Simulation summary

crystal	symmetry	case	functional	remark	γ_surf [J/m²]
HfGeSe4	P21/c	(012) surface	r²SCAN+rVV10	-	0.38
K₂ZnSe₂ (100)	Ibam, #72	-	r²SCAN+rVV10	-	0.39
Ba₃Ge₂B₆O₁₆ (010)	P-1, #2	terminated by Ba over O	DFT (r2SCAN)	-	0.74
Sc₂AuAl₃ (10-10)	P6₃/mmc, #194	t_film = 4.6 Å	DFT (r2SCAN)	-	1.40
Ba₃Hf₂TiO₉ (10-12)	P-3m1, #164	terminated by a half-occupied layer of O over Ba₃Hf₂TiO₃	DFT (r2SCAN)	-	1.53
RuNi₄Ga₅ (110)	P4/mmm, #123	t_film = 6.2 Å	DFT (r2SCAN)	-	1.31
Au₂Ag₃ (010)	Fdd2, #43	t_film = 10.5 Å	MS-PBEl	doubtful: it includes the strain energy of another functional's geometry	0.81
eta-Ti₃N₂ (01-15)	-	terminated by Ti over N	DFT (r2SCAN)	-	1.78
BaMgGe (110)	P2₁3, #198	t_film = 15.3 Å	mBEEF	doubtful: it includes the strain energy of another functional's geometry	0.57
Hf₃Zr₂Ge₃ (11-22)	P6₃/mcm, #193	-	DFT (r2SCAN)	-	1.81
SrCuScTe₃ (130)	Cmcm, #63	-	DFT (r2SCAN)	-	0.38
Sc6As5S	C2/m	(131) surface	DFT (r2SCAN)	-	0.71
ordered Cd₀.₈Hg₀.₂Te (100)	I-4m2, #119	t_film = 4.6 Å	DFT-PBEsol	-	0.22
U₂O₂Te (001)	I4/mmm, #139	terminated by a half-occupied layer of Te over U	DFT (r2SCAN)	-	0.68
LuScPtB₃C₃Bi (0001)	R3, #146	-	DFT (r2SCAN)	-	1.39
CoScCrO4	P4122	(110) surface	DFT (r2SCAN)	-	1.49
WRh3	P63/mmc	(10-10) surface, 9.4 Å film	DFT-PBEsol	-	2.83
MnNi₆Ge (100)	P4/mmm, #123	terminated by a half-occupied layer of NiGe over 2 Ni	DFT (r2SCAN)	-	2.09
CaMn₄Ge₆ (001)	I-42m, #121	t_film = 13.1 Å	DFT (r2SCAN)	doubtful	0.77
Fe₅B₂P (102)	I4/mcm, #140	-	DFT (r2SCAN)	-	2.11
Pb₂CdS₂Se (010)	P1, #1	t_film = 4.2 Å	hybrid DFT (HSE06)	-	0.16
Sr₃Al₂Sn₄ (010)	C2/m, #12	t_film = 6.8 Å	MACE-MPA-0 (machine-learned potential)	-	0.57
SrCu₄SbP₂ (001)	P4/mmm, #123	terminated by a half-occupied layer of Sr over P	DFT (r2SCAN)	-	0.85
Na₂In₂GeSe₆ (010)	Cc, #9	-	r²SCAN+rVV10	-	0.44